First-principles data

Calculations on YBCO (Ba2YCu3O7) with r²SCAN+rVV10 yield a unit cell volume (Z = 1) of 169.8 Å³ and a volume per atom of 13.06 Å³.
Calculations on Ag2TiTeO6 in R3 with r2SCAN yield a unit cell volume (hexagonal axes) of 394.8 Å³, a number of formula units Z of 3 and a volume per atom of 13.16 Å³.
Calculations on SiSn in Fm-3m with LDA yield a unit cell volume of 170.9 Å³ and a number of atoms in the cell of 8.
Calculations on TiCrAs in P-62m with PBEsol yield a unit cell volume of 122.4 Å³ and a number of atoms in the cell of 9.
With r2SCAN, we obtain for La2NiGaSi2 in Imm2 a unit cell volume (Z = 2) of 258.4 Å³.
With r²SCAN+SOC, we obtain for InCdAs2 in P2/m a unit cell volume of 96.67 Å³, a number of formula units Z of 1 and a volume per atom of 24.17 Å³.
Calculations on Hf2FeRh5B2 in P4/mbm with PBE yield a unit cell volume (Z = 2) of 268.8 Å³.
With r2SCAN, we obtain for Ba2VS3F2 in Pnma a unit cell volume (32 atoms) of 737.9 Å³.
Calculations on Li2MnInS4 in P2/m with r2SCAN yield a unit cell volume (Z = 1) of 140.7 Å³.
With PBEsol, we obtain for Bi4P4TeS5 in P2/m a unit cell volume of 335.2 Å³ and a number of formula units Z of 1.
Calculations on La6Mg2Ag in C2/m with r2SCAN yield a unit cell volume (18 atoms) of 586.4 Å³.
With PET-OMat-S (machine-learned potential), we obtain for cubic SrMoO3 in Pm-3m a unit cell volume (Z = 1) of 67.23 Å³.
With PBEsol, we obtain for GaB3N2P2 in Pm a unit cell volume of 94.52 Å³ and a number of atoms in the cell of 8.
With r2SCAN, we obtain for Sr3Cu20Sb11 in F-43m a unit cell volume of 5024 Å³ and a number of atoms in the cell of 272.
Calculations on Cs2NiFe(CN)6 in Fm-3m with r²SCAN+rVV10 yield a unit cell volume (64 atoms) of 1051 Å³.
Calculations on Fr4ZnP2 in R-3m with PET-MAD-S 1.6+D3(BJ) (machine-learned potential) yield a unit cell volume (hexagonal axes, 21 atoms) of 901.1 Å³.
Calculations on beta-Mn2V2O7 in C2/m with PBE yield a unit cell volume (22 atoms) of 278.7 Å³.
Calculations on RbKH2Cl4 in I422 with r2SCAN yield a unit cell volume (16 atoms) of 399.5 Å³.
With r2SCAN, we obtain for BN in F-43m a unit cell volume (8 atoms) of 47.03 Å³.
Calculations on IrPt in R-3m with r2SCAN yield a unit cell volume (hexagonal axes, 6 atoms) of 88.74 Å³.
Calculations on K2YbI4 in I4/mmm with r²SCAN+rVV10 yield a unit cell volume of 638.3 Å³, a number of formula units Z of 2 and a volume per atom of 45.59 Å³.
Calculations on SrLaCu2 in R3m with r²SCAN+rVV10 yield a unit cell volume (hexagonal axes) of 348.4 Å³ and a number of atoms in the cell of 12.
With r2SCAN, we obtain for Ca2La2CuAgP4 in Cm a unit cell volume (Z = 2) of 490.1 Å³.
With r²SCANh, we obtain for HgIn2Se4 in Fd-3m a unit cell volume of 1494 Å³ and a number of formula units Z of 8.
With r²SCAN+rVV10, we obtain for AgZn2InTe4 in Pmn21 a unit cell volume (16 atoms) of 490.9 Å³ and a volume per atom of 30.68 Å³.
With PET-OMAD-S (machine-learned potential), we obtain for Pb3S2Se in P-3m1 a unit cell volume (6 atoms) of 159.6 Å³.
With LDA, we obtain for BaSrSi in F-43m a unit cell volume (Z = 4) of 442.7 Å³.
With r2SCAN, we obtain for Ba2Ir3CuSn4 in P-4m2 a unit cell volume of 234.9 Å³ and a number of atoms in the cell of 10.
With HSE06+D3, we obtain for S in Cmme a unit cell volume (8 atoms) of 209.9 Å³.
Calculations on Rb2GeBr2I2 in I4/mmm with WC yield a unit cell volume of 526.6 Å³ and a number of formula units Z of 2.
With PET-OMAD-S (machine-learned potential), we obtain for Cu2HgIn2S5 in Cm a unit cell volume of 432.2 Å³ and a number of atoms in the cell of 20.
Calculations on Li2F in P-3m1 with r2SCAN yield a unit cell volume of 35.31 Å³ and a number of atoms in the cell of 3.